Task: estimate the DFT-r2SCAN result for Li3TaO4 [Pmn21, No. 31].
Answer: electronic contribution to the dielectric constant 2.98, phonon contribution to the static permittivity 3.15, optical index n 1.73, birefringence δ 0.057, below-bandgap Fresnel reflectance 0.071 and α_el 8.47 Å³ per formula unit

Task: estimate the DFT-PBEsol result for UCoAl4 [P-62m, No. 189] (uniaxial strain ∥ [0001]: +3%, transverse dimensions constant).
Answer: average nearest-neighbor distance ⟨d_NN⟩ 2.563 Å, minimum first-shell distance around Co 2.333 Å and distance from Co to its farthest first-shell neighbor 2.738 Å

Q: What does DFT-r2SCAN give for HfZrMo4O16 [C2] (at 20 GPa)?
A: The volume is 11 Å³/atom.

Q: What does r2SCAN+rVV10 give for Ba2CaPd4Sb3 [P-4m2]?
A: The unscreened plasma frequency is 3.13 eV, the Fermi-surface rms average of v_F is 4.29 ×10⁵ m/s, the figure of merit ρ_0λ is 23.5 ×10⁻¹⁶ Ω m², the smallest intraband plasma frequency is 2.35 eV, the ω_p,max is 3.46 eV and the ρλ product along the best axis is 18.6 ×10⁻¹⁶ Ω m².